Compound  Symmetry  Functional  Result
Rb2Pd3Se4  #70  PET-OMat-S+D3(BJ) (machine-learned potential)  volume of the conventional unit cell 1885 Å³; number of formula units Z 8
P2Te2SeS  #2  GGA-PBEsol  volume of the conventional unit cell (12 atoms) 297.1 Å³
IrPt  #129  r2SCAN meta-GGA  volume of the conventional unit cell (Z = 6) 176.8 Å³
CuScF2Cl2  #99  PBE+D3(BJ)  volume of the conventional unit cell 99.45 Å³; number of atoms in the cell 6
In4Te2SeS  #156  DFT-LDA  volume of the conventional unit cell 244.4 Å³; number of formula units Z 1
In4AlPAs4  #44  CHGNet 0.3.0 (machine-learned potential)  volume of the conventional unit cell 553.3 Å³; number of atoms in the cell 20; volume per atom 27.66 Å³
NiZnSi  #131  HSE06 hybrid DFT  volume of the conventional unit cell 83.48 Å³; number of formula units Z 2
NdCdGa  #186  r2SCAN meta-GGA  volume of the conventional unit cell 144.4 Å³; number of atoms in the cell 6
Cu2MgGeSe4  I-4  r²SCAN+rVV10  volume of the conventional unit cell 357.4 Å³; number of formula units Z 2; volume per atom 22.34 Å³
FeF2  #12  r²SCAN+U  volume of the conventional unit cell (Z = 6) 229.0 Å³
lithiomarsturite (LiCa2Mn2Si5O14(OH))  -  r²SCAN+U  volume of the conventional unit cell 591.8 Å³; number of formula units Z 2
GaAl3B2N6  #156  r2SCAN meta-GGA  volume of the conventional unit cell 109.4 Å³; number of formula units Z 1; volume per atom 9.119 Å³
GaAlPBi  Pmm2  PET-OMat-S (machine-learned potential)  volume of the conventional unit cell 106.5 Å³; number of formula units Z 1
KHf4Nb8C8Se8  #156  r2SCAN meta-GGA  volume of the conventional unit cell (Z = 1) 538.5 Å³
SnGe2Te3  #71  PET-OMat-S (machine-learned potential)  volume of the conventional unit cell 348.0 Å³; number of formula units Z 2; volume per atom 29.00 Å³
ZnSO4  #82  GGA-PBEsol  volume of the conventional unit cell (12 atoms) 180.0 Å³
ZrAu2Al  Immm  EAM (force field)  volume of the conventional unit cell (Z = 2) 155.3 Å³; volume per atom 19.41 Å³
TaNbVN3  #156  SevenNet-0 (machine-learned potential)  volume of the conventional unit cell 63.14 Å³; number of atoms in the cell 6; volume per atom 10.52 Å³
ZrTiNiSi3  #38  r2SCAN meta-GGA  volume of the conventional unit cell (12 atoms) 181.0 Å³
CoCu5Pd3  Imm2  CHGNet 0.3.0 (machine-learned potential)  volume of the conventional unit cell 234.5 Å³; number of formula units Z 2
Lu3CAs  #63  BEEF-vdW  volume of the conventional unit cell 404.3 Å³; number of formula units Z 4
LuOAt  #14  r²SCAN+D4  volume of the conventional unit cell (12 atoms) 298.7 Å³; volume per atom 24.89 Å³
Cs2Hg3Br8  #12  r²SCAN+rVV10  volume of the conventional unit cell 1012 Å³; number of formula units Z 2
Cs2GeCl6  Fm-3m  r²SCAN+rVV10  volume of the conventional unit cell (36 atoms) 1045 Å³; volume per atom 29.02 Å³
RhAuZn2  #139  r2SCAN meta-GGA  volume of the conventional unit cell 114.2 Å³; number of atoms in the cell 8
Sc3SiSe2  #164  r²SCAN+rVV10  volume of the conventional unit cell 122.5 Å³; number of atoms in the cell 6
α-LiGaO2  -  SevenNet-0 (machine-learned potential)  volume of the conventional unit cell (hexagonal axes) 110.2 Å³; number of atoms in the cell 12
K2NiF6  #225  SevenNet-l3i5 (machine-learned potential)  volume of the conventional unit cell 559.3 Å³; number of atoms in the cell 36
Cs3H2F  I4/mmm  HSE06 hybrid DFT  volume of the conventional unit cell (12 atoms) 367.8 Å³
YCuAu2  #123  PET-OMAD-S (machine-learned potential)  volume of the conventional unit cell (Z = 1) 73.53 Å³
NiCu2Si  #119  GGA-PBEsol  volume of the conventional unit cell (Z = 2) 88.50 Å³
alpha-Cd3P2  P42/nmc  vdW-DF3-opt2  volume of the conventional unit cell 950.0 Å³; number of atoms in the cell 40